Formula & Theory & Remark & n(633 nm) \\
\hline
amorphous In74Ga14Zn12 oxide & r2SCAN with HSE06's shift & a learned potential made the glass & 2.115 \\
non-crystalline (In$_{2}$O$_{3}$)$_{0.852}$(HfO$_{2}$)$_{0.148}$ & r2SCAN with HSE06's shift & a learned potential made the glass & 2.132 \\
amorphous Zn55Ge30In15 oxide & r2SCAN with HSE06's shift & a learned potential made the glass & 1.925 \\